We ran r²SCAN+U on trigonal TlScPuBr6 in P-31c, No. 163 and found that its mean Bader charge (Tl) is 0.74 e, its mean Bader charge (Sc) is 1.87 e, its mean Bader charge (Pu) is 1.63 e and its mean Bader charge (Br) is -0.71 e. We ran r²SCAN on triclinic Ag4P3Se4 in P-1, No. 2 and found that its mean Bader charge (Ag) is 0.29 e, its mean Bader charge (P) is 0.16 e and its mean Bader charge (Se) is -0.40 e. We ran r²SCAN+U on triclinic Ba2MoF7 in P1, No. 1 and found that its mean Bader charge (Ba) is 1.74 e, its mean Bader charge (Mo) is 2.13 e and its mean Bader charge (F) is -0.80 e. When tetragonal CrPd14Au in P4/mmm, No. 123 is calculated with r²SCAN, the mean Bader charge (Cr) is 1.05 e, the mean Bader charge (Pd) is -0.06 e and the mean Bader charge (Au) is -0.16 e. We ran r²SCAN on tetragonal Li2CaTa2O7 in I4/mmm, No. 139 and found that its mean Bader charge (Li) is 0.91 e, its mean Bader charge (Ca) is 1.66 e, its mean Bader charge (Ta) is 3.04 e and its mean Bader charge (O) is -1.36 e. We ran r²SCAN on La3IrIn in P21/m and found that its mean Bader charge (La) is 1.15 e, its mean Bader charge (Ir) is -1.93 e and its mean Bader charge (In) is -1.52 e. We ran r²SCAN on tetragonal TiNbMn2 in P4/mmm, No. 123 and found that its mean Bader charge (Ti) is 1.20 e, its mean Bader charge (Nb) is 0.63 e and its mean Bader charge (Mn) is -0.91 e. When Ti6PdBi2 in P-62m is calculated with r²SCAN, the mean Bader charge (Ti) is 1.00 e, the mean Bader charge (Pd) is -2.53 e and the mean Bader charge (Bi) is -1.73 e. When orthorhombic La4RuPd3 in Pmm2, No. 25 is calculated with r²SCAN, the mean Bader charge (La) is 1.30 e, the mean Bader charge (Ru) is -1.34 e and the mean Bader charge (Pd) is -1.29 e. When tetragonal BaRh2SnP in I4mm, No. 107 is calculated with r²SCAN, the mean Bader charge (Ba) is 1.29 e, the mean Bader charge (Rh) is -0.42 e, the mean Bader charge (Sn) is -0.03 e and the mean Bader charge (P) is -0.43 e. We ran r²SCAN+rVV10 on monoclinic SrBi4S7 in Cm, No. 8 and found that its mean Bader charge (Sr) is 1.52 e, its mean Bader charge (Bi) is 1.37 e and its mean Bader charge (S) is -1.00 e. We ran r²SCAN on tetragonal La4ScGa5 in P4/mmm, No. 123 and found that its mean Bader charge (La) is 1.18 e, its mean Bader charge (Sc) is 1.42 e and its mean Bader charge (Ga) is -1.23 e. When orthorhombic ordered Hf0.5Zr0.5Cr2 in F222, No. 22 is calculated with r²SCAN, the mean Bader charge (Hf) is 1.07 e, the mean Bader charge (Zr) is 1.19 e and the mean Bader charge (Cr) is -0.56 e. We ran r²SCAN on orthorhombic Rb2Co2PtS4 in Fmmm, No. 69 and found that its mean Bader charge (Rb) is 0.83 e, its mean Bader charge (Co) is 0.65 e, its mean Bader charge (Pt) is 0.03 e and its mean Bader charge (S) is -0.75 e. We ran r²SCAN+rVV10 on AgAu2F8 in P-1 and found that its mean Bader charge (Ag) is 1.31 e, its mean Bader charge (Au) is 1.59 e and its mean Bader charge (F) is -0.56 e. We ran r²SCAN on orthorhombic MgAl5 in Amm2, No. 38 and found that its mean Bader charge (Mg) is 1.51 e and its mean Bader charge (Al) is -0.30 e. We ran r²SCAN+rVV10 on C10H9NO in P21 and found that its mean Bader charge (C) is 0.18 e, its mean Bader charge (H) is 0.08 e, its mean Bader charge (O) is -1.19 e and its mean Bader charge (N) is -1.33 e. When YRhF7 in P21/c is calculated with r²SCAN, the mean Bader charge (Y) is 2.45 e, the mean Bader charge (Rh) is 2.09 e and the mean Bader charge (F) is -0.65 e. When tetragonal La2PdSn8 in P4/mmm, No. 123 is calculated with r²SCAN, the mean Bader charge (La) is 1.36 e, the mean Bader charge (Pd) is -0.68 e and the mean Bader charge (Sn) is -0.25 e. We ran r²SCAN+U+rVV10 on monoclinic KTlCoCl4 in P21/m, No. 11 and found that its mean Bader charge (K) is 0.88 e, its mean Bader charge (Tl) is 0.75 e, its mean Bader charge (Co) is 1.19 e and its mean Bader charge (Cl) is -0.71 e. When orthorhombic CaLa2Se4 in Cmcm, No. 63 is calculated with r²SCAN+rVV10, the mean Bader charge (Ca) is 1.55 e, the mean Bader charge (La) is 1.85 e and the mean Bader charge (Se) is -1.31 e. When orthorhombic Ta3NiB3 in Cmcm, No. 63 is calculated with r²SCAN, the mean Bader charge (Ta) is 1.26 e, the mean Bader charge (Ni) is -0.49 e and the mean Bader charge (B) is -1.09 e. We ran r²SCAN on double perovskite LiNd2OsO6 and found that its mean Bader charge (Li) is 0.91 e, its mean Bader charge (Nd) is 2.22 e, its mean Bader charge (Os) is 2.25 e and its mean Bader charge (O) is -1.27 e. When monoclinic PbMn2I8 in C2/m, No. 12 is calculated with r²SCAN+U+rVV10, the mean Bader charge (Pb) is 1.00 e, the mean Bader charge (Mn) is 1.15 e and the mean Bader charge (I) is -0.41 e.